crystal  symmetry  case  theory  T_C from J_ij fitted to energies of spin configurations [K]
low-temperature V₃O₅  -  transition: Curie  r2SCAN+U fit to orders, Monte Carlo  141
rhombohedral BaCrF₄  No. 148  transition: Curie  r2SCAN+U fit to orders, Monte Carlo  54
tetragonal RbMnF₄  No. 127  transition: Curie  r2SCAN+U fit to orders, Monte Carlo  94
Rb8Mn4F19  Pm-3m  transition: Curie  r2SCAN+U fit to orders, Monte Carlo  97